Calculated properties

monoclinic ZrSc3O6 (space group P21/m), T/K = 600
functional: DFT (r2SCAN)
frequency ω at which the normalized cumulative κL of 100 nm grains reaches 50%: 125 cm⁻¹
frequency ω at which the normalized cumulative κL of 100 nm grains reaches 90%: 289 cm⁻¹

orthorhombic Mo2Na2O7 (space group Cmce), T/K = 300
functional: DFT (r2SCAN)
frequency ω at which the normalized cumulative κL of 100 nm grains reaches 50%: 67 cm⁻¹
frequency ω at which the normalized cumulative κL of 100 nm grains reaches 90%: 610 cm⁻¹

rhombohedral Mn3CoO8 (space group R-3m), T/K = 600
functional: r²SCAN+U+rVV10
frequency ω at which the normalized cumulative κL of 100 nm grains reaches 50%: 165 cm⁻¹
frequency ω at which the normalized cumulative κL of 100 nm grains reaches 90%: 326 cm⁻¹

triclinic MoInMg2O6 (space group P1), T/K = 300
functional: r²SCAN+U
frequency ω at which the normalized cumulative κL of 100 nm grains reaches 50%: 85 cm⁻¹
frequency ω at which the normalized cumulative κL of 100 nm grains reaches 90%: 234 cm⁻¹

orthorhombic Al2Ba3N4 (space group Pnna), T/K = 300
functional: DFT (r2SCAN)
frequency ω at which the normalized cumulative κL of 100 nm grains reaches 50%: 228 cm⁻¹
frequency ω at which the normalized cumulative κL of 100 nm grains reaches 90%: 440 cm⁻¹

La2Pd2O5 (space group P42/m), at 600 K
functional: DFT (r2SCAN)
frequency ω at which the normalized cumulative κL of 100 nm grains reaches 50%: 70 cm⁻¹
frequency ω at which the normalized cumulative κL of 100 nm grains reaches 90%: 203 cm⁻¹

cubic HfCa6S8 (space group Fm-3m), T/K = 300
functional: DFT (r2SCAN)
frequency ω at which the normalized cumulative κL of 100 nm grains reaches 50%: 103 cm⁻¹
frequency ω at which the normalized cumulative κL of 100 nm grains reaches 90%: 210 cm⁻¹

orthorhombic ordered Mg0.5Zn0.5S (space group Pmn21), T/K = 300
functional: DFT (r2SCAN)
frequency ω at which the normalized cumulative κL of 100 nm grains reaches 50%: 80 cm⁻¹
frequency ω at which the normalized cumulative κL of 100 nm grains reaches 90%: 152 cm⁻¹

trigonal CaGeWO6 (space group P-31c), T/K = 300
functional: DFT (r2SCAN)
frequency ω at which the normalized cumulative κL of 100 nm grains reaches 50%: 72 cm⁻¹
frequency ω at which the normalized cumulative κL of 100 nm grains reaches 90%: 184 cm⁻¹

tetragonal Ho4Na5Si4O16F (space group I-4), T/K = 300
functional: DFT (r2SCAN)
frequency ω at which the normalized cumulative κL of 100 nm grains reaches 50%: 55 cm⁻¹
frequency ω at which the normalized cumulative κL of 100 nm grains reaches 90%: 233 cm⁻¹

monoclinic SnHfCa2N4 (space group P2/m), T/K = 300
functional: DFT (r2SCAN)
frequency ω at which the normalized cumulative κL of 100 nm grains reaches 50%: 133 cm⁻¹
frequency ω at which the normalized cumulative κL of 100 nm grains reaches 90%: 299 cm⁻¹

Zn3BeTe4 (space group P-43m), at 600 K
functional: r²SCAN+rVV10
frequency ω at which the normalized cumulative κL of 100 nm grains reaches 50%: 50 cm⁻¹
frequency ω at which the normalized cumulative κL of 100 nm grains reaches 90%: 90 cm⁻¹

monoclinic Ru2O5 (space group C2/m), T/K = 600
functional: DFT (r2SCAN)
frequency ω at which the normalized cumulative κL of 100 nm grains reaches 50%: 100 cm⁻¹
frequency ω at which the normalized cumulative κL of 100 nm grains reaches 90%: 254 cm⁻¹

Sc3GaO6 (space group Cmc21), at 300 K
functional: DFT (r2SCAN)
frequency ω at which the normalized cumulative κL of 100 nm grains reaches 50%: 91 cm⁻¹
frequency ω at which the normalized cumulative κL of 100 nm grains reaches 90%: 278 cm⁻¹

trigonal SrGeTeO6 (space group P312), T/K = 300
functional: DFT (r2SCAN)
frequency ω at which the normalized cumulative κL of 100 nm grains reaches 50%: 91 cm⁻¹
frequency ω at which the normalized cumulative κL of 100 nm grains reaches 90%: 306 cm⁻¹

rhombohedral Cm6HfO12 (space group R-3), T/K = 600
functional: DFT (r2SCAN)
frequency ω at which the normalized cumulative κL of 100 nm grains reaches 50%: 49 cm⁻¹
frequency ω at which the normalized cumulative κL of 100 nm grains reaches 90%: 122 cm⁻¹

cubic Ba4O3 (space group P-43m), T/K = 300
functional: r²SCAN+rVV10
frequency ω at which the normalized cumulative κL of 100 nm grains reaches 50%: 48 cm⁻¹
frequency ω at which the normalized cumulative κL of 100 nm grains reaches 90%: 90 cm⁻¹

triclinic Pt2CuF12 (space group P-1), T/K = 300
functional: r²SCAN+rVV10
frequency ω at which the normalized cumulative κL of 100 nm grains reaches 50%: 44 cm⁻¹
frequency ω at which the normalized cumulative κL of 100 nm grains reaches 90%: 150 cm⁻¹

Ba2Ag(BO3)2 (space group C2/m), at 300 K
functional: DFT (r2SCAN)
frequency ω at which the normalized cumulative κL of 100 nm grains reaches 50%: 60 cm⁻¹
frequency ω at which the normalized cumulative κL of 100 nm grains reaches 90%: 266 cm⁻¹

hexagonal Li2O2 (space group P-62m), T/K = 300
functional: DFT (r2SCAN)
frequency ω at which the normalized cumulative κL of 100 nm grains reaches 50%: 159 cm⁻¹
frequency ω at which the normalized cumulative κL of 100 nm grains reaches 90%: 294 cm⁻¹

B1 CeN, T/K = 600
functional: DFT (r2SCAN)
frequency ω at which the normalized cumulative κL of 100 nm grains reaches 50%: 100 cm⁻¹
frequency ω at which the normalized cumulative κL of 100 nm grains reaches 90%: 266 cm⁻¹

monoclinic MnAgO2 (space group C2/m), T/K = 300
functional: r²SCAN+U
frequency ω at which the normalized cumulative κL of 100 nm grains reaches 50%: 118 cm⁻¹
frequency ω at which the normalized cumulative κL of 100 nm grains reaches 90%: 317 cm⁻¹

monoclinic CrOSe (space group C2/m), T/K = 600
functional: DFT (r2SCAN)
frequency ω at which the normalized cumulative κL of 100 nm grains reaches 50%: 87 cm⁻¹
frequency ω at which the normalized cumulative κL of 100 nm grains reaches 90%: 236 cm⁻¹

monoclinic ZnSr2AsN (space group P21/m), T/K = 300
functional: DFT (r2SCAN)
frequency ω at which the normalized cumulative κL of 100 nm grains reaches 50%: 69 cm⁻¹
frequency ω at which the normalized cumulative κL of 100 nm grains reaches 90%: 140 cm⁻¹

hexagonal K2CaSi2O8C (space group P6322), T/K = 300
functional: DFT (r2SCAN)
frequency ω at which the normalized cumulative κL of 100 nm grains reaches 90%: 493 cm⁻¹

tetragonal Mn2SrP2 (space group I4/mmm), T/K = 300
functional: DFT (r2SCAN)
frequency ω at which the normalized cumulative κL of 100 nm grains reaches 50%: 81 cm⁻¹
frequency ω at which the normalized cumulative κL of 100 nm grains reaches 90%: 175 cm⁻¹

rhombohedral NbScMg2O6 (space group R3), T/K = 300
functional: DFT (r2SCAN)
frequency ω at which the normalized cumulative κL of 100 nm grains reaches 50%: 109 cm⁻¹
frequency ω at which the normalized cumulative κL of 100 nm grains reaches 90%: 263 cm⁻¹

tetragonal GaInAg2Te4 (space group I-42m), T/K = 300
functional: r²SCAN+rVV10
frequency ω at which the normalized cumulative κL of 100 nm grains reaches 50%: 36 cm⁻¹
frequency ω at which the normalized cumulative κL of 100 nm grains reaches 90%: 80 cm⁻¹

rhombohedral WTe2 (space group R3m), T/K = 300
functional: r²SCAN+rVV10
frequency ω at which the normalized cumulative κL of 100 nm grains reaches 50%: 60 cm⁻¹
frequency ω at which the normalized cumulative κL of 100 nm grains reaches 90%: 96 cm⁻¹

rhombohedral Ca2PI (space group R-3m), T/K = 300
functional: r²SCAN+rVV10
frequency ω at which the normalized cumulative κL of 100 nm grains reaches 50%: 80 cm⁻¹
frequency ω at which the normalized cumulative κL of 100 nm grains reaches 90%: 247 cm⁻¹

cubic SnZrBa2O6 (space group Fm-3m), T/K = 600
functional: DFT (r2SCAN)
frequency ω at which the normalized cumulative κL of 100 nm grains reaches 50%: 141 cm⁻¹
frequency ω at which the normalized cumulative κL of 100 nm grains reaches 90%: 315 cm⁻¹

trigonal SnCu2BaS4 (space group P3121), T/K = 300
functional: DFT (r2SCAN)
frequency ω at which the normalized cumulative κL of 100 nm grains reaches 50%: 39 cm⁻¹
frequency ω at which the normalized cumulative κL of 100 nm grains reaches 90%: 61 cm⁻¹